DFT results

Crystal & Symmetry & Theory & Sr 4d contribution to N(EF) in states per eV per Sr atom & Cu 3d contribution to N(EF) in states per eV per Cu atom & Zn 3d contribution to N(EF) in states per eV per Zn atom \\
\hline
Zn2Cu3Sr2 & C2/m & r2SCAN meta-GGA & 0.75 & 0.080 & 0.010 \\